DFT results

Q: What does r2SCAN+SOC give for AgScP2Se6 (P-31c)?
A: The undoped electrical conductivity over relaxation time along the a axis at 900 K is 0.00042 ×10¹⁸ per Ω m s and the c-axis electrical conductivity per relaxation time σ/τ of the undoped material at 900 K is 0.00021 ×10¹⁸ per Ω m s.

Q: What does HSE06+SOC give for Ag2CdSnSeS3 (Cm)?
A: The 600 K conductivity-to-relaxation-time ratio (undoped) is 6.9e-05 ×10¹⁸ per Ω m s and the 900 K conductivity-to-relaxation-time ratio (undoped) is 0.0055 ×10¹⁸ per Ω m s.

Q: What does r2SCAN+SOC give for Ag3PSe4 (Pmn2_1) (remark: The undoped crystal's own electrons and holes change the coefficient by 10 μV/K or more up to 10¹⁹ per cm³ at 900 K, and the second set's often at heavier doping and lower temperature too. Those values hang on the gap, and on giving electrons and holes the same relaxation time. r2SCAN usually makes a gap too narrow. HSE06 gives these bands a gap of 1.40 eV)?
A: The 600 K conductivity-to-relaxation-time ratio (undoped) is 0.0021 ×10¹⁸ per Ω m s and the 900 K conductivity-to-relaxation-time ratio (undoped) is 0.054 ×10¹⁸ per Ω m s.

Q: What does r2SCAN+SOC give for Sr3SnTe4 (strontium tin telluride) (P4/mmm) (remark: The undoped crystal's own electrons and holes change the coefficient by 10 μV/K or more up to 10¹⁸ per cm³ at 900 K, and the second set's often at heavier doping and lower temperature too. Those values hang on the gap, and on giving electrons and holes the same relaxation time. r2SCAN usually makes a gap too narrow. HSE06 gives these bands a gap of 1.06 eV)?
A: The undoped electrical conductivity over relaxation time along the a axis at 600 K is 0.0036 ×10¹⁸ per Ω m s, the undoped electrical conductivity over relaxation time along the a axis at 900 K is 0.098 ×10¹⁸ per Ω m s, the c-axis electrical conductivity per relaxation time σ/τ of the undoped material at 600 K is 1.2e-05 ×10¹⁸ per Ω m s and the c-axis electrical conductivity per relaxation time σ/τ of the undoped material at 900 K is 0.00026 ×10¹⁸ per Ω m s.

Task: estimate the r2SCAN+SOC result for AgGaTe2 (P-4m2) (remark: The undoped crystal's own electrons and holes change the coefficient by 10 μV/K or more up to 10¹⁹ per cm³ at 300 K, up to 10¹⁹ at 600 K and up to 10²⁰ at 900 K, and the second set's often at heavier doping and lower temperature too. Those values, of which some even have their sign reversed, hang on the gap, and on giving electrons and holes the same relaxation time. r2SCAN usually makes a gap too narrow. HSE06 gives these bands a gap of 0.31 eV).
Answer: undoped electrical conductivity over relaxation time along the a axis at 300 K 0.43 ×10¹⁸ per Ω m s, undoped electrical conductivity over relaxation time along the a axis at 600 K 1.7 ×10¹⁸ per Ω m s, undoped electrical conductivity over relaxation time along the a axis at 900 K 4.2 ×10¹⁸ per Ω m s, c-axis electrical conductivity per relaxation time σ/τ of the undoped material at 300 K 0.24 ×10¹⁸ per Ω m s, c-axis electrical conductivity per relaxation time σ/τ of the undoped material at 600 K 1.2 ×10¹⁸ per Ω m s and c-axis electrical conductivity per relaxation time σ/τ of the undoped material at 900 K 3.1 ×10¹⁸ per Ω m s

Q: What does r2SCAN+SOC give for Rb2TeSe4 (C2/m) (remark: The undoped crystal's own electrons and holes change the coefficient by 10 μV/K or more up to 10¹⁸ per cm³ at 900 K, and the second set's often at heavier doping and lower temperature too. Those values hang on the gap, and on giving electrons and holes the same relaxation time. r2SCAN usually makes a gap too narrow. HSE06 gives these bands a gap of 1.62 eV)?
A: The 600 K conductivity-to-relaxation-time ratio (undoped) is 0.00022 ×10¹⁸ per Ω m s and the 900 K conductivity-to-relaxation-time ratio (undoped) is 0.016 ×10¹⁸ per Ω m s.

Q: What does r2SCAN+SOC give for BaNiO3-type BaTiSe3 (remark: The undoped crystal's own electrons and holes change the coefficient by 10 μV/K or more up to 10²¹ per cm³ at 300 K, up to 10²¹ at 600 K and up to 10²¹ at 900 K, and the second set's often at heavier doping and lower temperature too. Those values, of which some even have their sign reversed, hang on the overlap, and on giving electrons and holes the same relaxation time. r2SCAN can close a real gap. HSE06 gives these bands no gap)?
A: The 300 K conductivity-to-relaxation-time ratio (undoped) is 32 ×10¹⁸ per Ω m s, the 600 K conductivity-to-relaxation-time ratio (undoped) is 37 ×10¹⁸ per Ω m s and the 900 K conductivity-to-relaxation-time ratio (undoped) is 44 ×10¹⁸ per Ω m s.

Task: estimate the HSE06+SOC result for SrTe2 (strontium telluride) (I4/mcm).
Answer: undoped electrical conductivity over relaxation time along the a axis at 600 K 0.0040 ×10¹⁸ per Ω m s, undoped electrical conductivity over relaxation time along the a axis at 900 K 0.12 ×10¹⁸ per Ω m s, c-axis electrical conductivity per relaxation time σ/τ of the undoped material at 600 K 0.00058 ×10¹⁸ per Ω m s and c-axis electrical conductivity per relaxation time σ/τ of the undoped material at 900 K 0.015 ×10¹⁸ per Ω m s